{"formula": "Tl₂InGaSe₄", "sg": "I4̄2m", "xc": "hybrid DFT (HSE06)", "calculated E_gap [eV]": 1.0}